Simulation summary

r2SCAN+D3(BJ) gives wolframite-type MgWO4 (P2/c) a conventional cell volume (Z = 2) of 129.8 Å³ and a volume per atom of 10.82 Å³.
r²SCAN predicts that FeCo3 (Pm-3m) has a conventional cell volume (Z = 1) of 44.22 Å³.
r2SCAN+U+rVV10 gives Tl₇V₂O₂Br₈ (Immm) a conventional cell volume of 988.4 Å³, a number of formula units Z of 2 and a volume per atom of 26.01 Å³.
HSE gives MnFeCo₆B₄ (Amm2) a conventional cell volume of 217.4 Å³, a number of formula units Z of 2 and a volume per atom of 9.059 Å³.
r2SCAN+rVV10 gives AcSn₂Br₇ (Pm) a conventional cell volume of 631.4 Å³ and a number of formula units Z of 2.
GGA-PBEsol gives Pb₇Se₂Te₅ (C2/m) a conventional cell volume (Z = 2) of 894.3 Å³.
GGA-PBEsol predicts that Cd₆Rh₂Pt (P3̄m1) has a conventional cell volume (Z = 1) of 156.7 Å³.
r²SCAN gives Ca2TcAs2 (Ibam) a conventional cell volume (20 atoms) of 482.8 Å³.